First-principles data

With r2SCAN meta-GGA, we obtain for strontium tantalum oxide (Sr₂Ta₅O₉) (P4/mmm) a mean atomic volume of 12.9 A^3/atom.

Calculations on strontium platinum antimonide (SrPtSb₂) (Cmcm) with r2SCAN+rVV10 yield an interband ε2 at 0.5 eV of 64, an interband ε2 at 0.75 eV of 35, an interband ε2 at 1 eV of 22, an interband ε2 at 1.25 eV of 15, an interband ε2 at 1.5 eV of 14 and an interband ε2 at 2 eV of 12.

Calculations on maricite NaNiPO₄ (Pnma) with r2SCAN+U yield a hole effective mass along the a axis of 3.0 m_e, a hole effective mass along the b axis of 4.4 m_e and an effective hole mass along the crystallographic c axis of 4.8 m_e.

With r2SCAN+U, we obtain for silver cobalt fluoride (AgCoF₅) (C2/c) an electron occupation of the 4d subshell per silver atom of 9.3, an Ag 4d-band center vs. VBM (occupied states) of -2.26 eV, an electron occupation of the 3d subshell per cobalt atom of 6.6, a Co 3d-band center vs. VBM (occupied states) of -5.03 eV, an electron occupation of the 2p subshell per fluorine atom of 5.7 and a F 2p-band center vs. VBM (occupied states) of -3.17 eV.

Calculations on MoVTe4 (P-6m2) with r2SCAN+rVV10 yield a crystallographic density Dx of 7.022 g/cm3, an average nearest-neighbor distance of 2.713 Å, a lattice constant a of 3.573 Å, a unit-cell parameter c of 14.06 Å and a mean distance d_avg of the 3 nearest atoms from the Te site of 2.713 Å.

With rev-vdW-DF2, we obtain for titanium tin sulfide (TiSnS₃) (Pnma) a crystallographic density Dx of 4.10 g/cm3 and an E_hull (compound itself excluded from the hull) of 5 meV per atom.

With r2SCAN meta-GGA, we obtain for La6NbNi (Pmmn) a crystallographic density Dx of 6.28 g/cm3, an atomization energy per atom of 4.39 eV/atom and an electronic DOS g(EF) of 0.94 per eV per atom.

Calculations on Ga4P2AsSb (P-42m) (on the lattice of In4P2AsSb) with r2SCAN meta-GGA yield a computed band-gap energy of 0.00 eV.

With r2SCAN+rVV10, we obtain for copper rhodium telluride (CuRhTe₄) (P2/m) an unscreened Drude plasma energy of 2.78 eV, a lowest unscreened intraband plasma energy over electric-field directions of 1.82 eV, a lowest volume plasmon energy Ep of 18.41 eV, a solar absorptance αs (opaque) of 44 %, a daylight transmission at 10 nm thickness of 20 % and a hyperbolic window width of 0.00 eV.

Calculations on LiNaSO₄ (I-4) with MACE-MPA-0 (machine-learned potential) yield a compression modulus of 37 GPa.

With r2SCAN + spin-orbit coupling, we obtain for NiRh4CuIn2 (P4/mmm) an orbital moment of Ni for c-axis magnetisation of 0.086 Bohr magnetons and an orbital moment per Ni atom (M ∥ a) of 0.090 Bohr magnetons.

With r2SCAN meta-GGA, we obtain for barium zirconium titanium oxide (Ba₂ZrTiO₆) (Fm-3m) a net spin moment of 0.00 μB/atom.

With r2SCAN meta-GGA, we obtain for the (221) face of nickel aluminum silicide (Ni₂AlSi₃) (Pn-3m) (NSP calculation) a surface energy per unit area of 1.61 J/m².

Calculations on B4 MgSe with r2SCAN+rVV10 yield a self-trapped hole (STH) level above Ev of 0.73 eV and an EST(h⁺) of 0.023 eV.

Calculations on a Fe-for-Ga substitution (Fe_Ga) (site 3 of 3) in gallium aluminum nitride (Ga₃Al₄N₇) (Cm) (substituted fraction x = 1/6) with HSE06 hybrid DFT yield a computed largest eigenvalue gap in the neighborhood of the Fermi level of 3.033 eV, a computed gap between the highest occupied and lowest unoccupied levels of 3.033 eV, a total spin magnetic moment of the cell of 5 Bohr magnetons and a largest atomic spin magnetic moment of 3.873 Bohr magnetons.

With GW (G₀W₀@r2SCAN), we obtain for O3-type NaCrS₂ (R-3m) a computed band-gap energy of 2.75 eV.